{"formula": "double perovskite tricalcium tungstate", "case": "Gd_{Ca}, 4e site (0.23, 0.06, 0.74)", "xc": "r2SCAN with HSE06 band edges", "remark": "further charges may be stable", "number of unpaired non-4f electrons (q = +1)": 0.00, "number of unpaired non-4f electrons (q = 0)": 1}
{"formula": "Y0.83Si0.17O1.58 glass", "xc": "r2SCAN+rVV10", "remark": "a learned potential made the glass", "optical relative permittivity ε_opt": 3.65, "ε(0)": 17.0}
{"formula": "tetragonal BaGaSi", "sg": "P4/nmm, No. 129", "xc": "HSE06", "theoretical band gap Eg [eV]": 0.0}
{"formula": "MgPd2Al9", "sg": "I41/amd", "xc": "r2SCAN", "cell volume per atom [A^3/atom]": 17}
{"formula": "MgPdGa", "sg": "Pnma", "xc": "r2SCAN", "ΔEf [eV/atom]": -0.6}
{"formula": "cubic cesium tin iodide", "xc": "HSE06", "theoretical band gap Eg [eV]": 0.5}
{"formula": "orthorhombic MnFe3PtCo", "sg": "Pmm2, No. 25", "case": "in the MnFe3PtPd lattice", "xc": "r2SCAN", "DOS within ~0.2 eV of EF [states/eV per atom]": 0.718, "spin polarisation near the Fermi level [%]": -60.07, "highest spin moment of any atom [μB]": 3.696, "orbital moment of the most magnetic element [μB]": 0.000}
{"formula": "hexagonal CdWN2", "sg": "P63mc, No. 186", "xc": "r2SCAN+SOC", "ΔEf [eV/atom]": -0.2}
{"formula": "orthorhombic NbMoWReSe8", "sg": "Pmm2, No. 25", "case": "(010) plane strained biaxially by +0.75%", "xc": "PBEsol+DMFT", "largest paramagnetic-state d-shell local moment at long times [μB]": 0.142, "maximum equal-time d-shell moment [μB]": 1.767, "m*/m_band": 1.048}
{"formula": "tetragonal MgPd14Bi", "sg": "P4/mmm, No. 123", "xc": "r2SCAN", "remark": "metallic, and in good metals electrons carry most of the heat", "bulk-to-shear modulus ratio": 4.05, "vl [km/s]": 4.35, "transverse acoustic velocity [km/s]": 1.87, "mean acoustic wave velocity [km/s]": 2.12, "characteristic Debye temperature Θ [K]": 253, "minimum lattice contribution to the thermal conductivity [W/(m·K)]": 0.72}
{"formula": "A15 V3Pd", "sg": "Pm-3n", "xc": "PBEsol+SOC", "DOS within ~0.4 eV of EF [states/eV per atom]": 1.351}
{"formula": "tetragonal CoNiPd", "sg": "I4mm, No. 107", "xc": "r2SCAN", "interband imaginary permittivity ε″ at 0.5 eV": 81, "interband imaginary permittivity ε″ at 0.75 eV": 61, "interband imaginary permittivity ε″ at 1 eV": 50, "interband imaginary permittivity ε″ at 1.25 eV": 38, "interband imaginary permittivity ε″ at 1.5 eV": 32, "interband imaginary permittivity ε″ at 2 eV": 22}
{"formula": "orthorhombic V3CrB4", "sg": "Pmm2, No. 25", "xc": "r2SCAN", "occupation n_3d per V atom": 3.9, "mean energy of the filled vanadium 3d states measured from the Fermi level [eV]": -2.72, "occupation n_3d per Cr atom": 5.2, "mean energy of the filled chromium 3d states measured from the Fermi level [eV]": -2.76, "occupation n_2p per B atom": 2.6, "mean energy of the filled boron 2p states measured from the Fermi level [eV]": -4.86}
{"formula": "Sr2MgAu3Al4", "sg": "P-4m2", "xc": "r2SCAN", "C_abs/V of a small sphere in water (400–700 nm) [μm²/μm³]": 25, "C_abs/V of a small sphere in water (700–1350 nm) [μm²/μm³]": 6.1}
{"formula": "orthorhombic PdAu5Zn2", "sg": "Pbam, No. 55", "xc": "r2SCAN", "maximum ρλ over the transport axes [×10⁻¹⁶ Ω m²]": 14.8}
{"formula": "orthorhombic Te2SO7", "sg": "Pmn21, No. 31", "case": "C_{O}, Wyckoff site 2a, x = 0, y = 0.36, z = 0.78", "xc": "HSE06", "remark": "The perfect crystal gains by a distortion that a defect or a carrier set off in another calculation, so it is probably unstable at 0 K, and these numbers are for the undistorted form", "(2+/0) charge transition level above the VBM [eV]": 2.09, "(2+/0) charge transition level below the CBM [eV]": 2.36, "acceptor ionization energy (0/1−) [eV]": 2.27, "(0/1−) charge transition level below the CBM [eV]": 2.18, "(1−/2−) charge transition level above the VBM [eV]": 2.45, "(1−/2−) charge transition level below the CBM [eV]": 2.00}
{"formula": "BaSrCdAs2", "sg": "Cmc21", "case": "-2% biaxial strain in the (001) plane", "xc": "HSE06", "theoretical band gap Eg [eV]": 1.2}
{"formula": "tetragonal Ca4GeS5", "sg": "I4, No. 79", "xc": "r2SCAN", "no": 2.386, "nc": 2.373}
{"formula": "Ca2PtP2", "sg": "C2/m", "xc": "r2SCAN", "smallest phosphorus–phosphorus separation d_min [Å]": 2.21, "Pt–P nearest-neighbor distance [Å]": 2.30, "Ca–P nearest-neighbor distance [Å]": 2.94}
{"formula": "cubic Pd2P", "sg": "Fm-3m, No. 225", "case": "in the Cu2P lattice", "xc": "PBEsol", "DOS within ~0.2 eV of EF [states/eV per atom]": 0.598, "average Fermi velocity [10⁵ m/s]": 6.277, "Drude ħω_p (rms average over x, y and z) [eV]": 7.354, "direction-averaged ρλ [10⁻¹⁶ Ω m²]": 6.502}
{"formula": "SrTiV2O8", "sg": "C2/m", "case": "electrons", "xc": "HSE06+SOC", "peak thermoelectric power factor per relaxation time at 300 K [×10¹⁰ W/(m K² s)]": 6.9, "peak thermoelectric power factor per relaxation time at 600 K [×10¹⁰ W/(m K² s)]": 14, "peak thermoelectric power factor per relaxation time at 900 K [×10¹⁰ W/(m K² s)]": 19}
{"formula": "tetragonal Cu8Ge", "sg": "I4/mmm, No. 139", "case": "Cu_Ge–Ge_Cu double antisite, charge: 0", "xc": "r2SCAN", "formation energy of a pair of neighbouring anti-site defects [eV]": -0.01}
{"formula": "trigonal Co7Ni2Cu", "sg": "P3m1, No. 156", "case": "under uniaxial strain of -2.4% in the [0001] direction", "xc": "r2SCAN", "cell volume per atom [A^3/atom]": 11}
{"formula": "orthorhombic Bi2ClF5", "sg": "Immm, No. 71", "xc": "r2SCAN shifted to the HSE06 gap", "long-wavelength index of refraction": 1.94, "electronic contribution to the dielectric constant": 3.77, "real refractive index (589 nm)": 1.99, "optical birefringence (λ → ∞)": 0.175, "birefringence (λ = 589 nm)": 0.207, "νd": 28}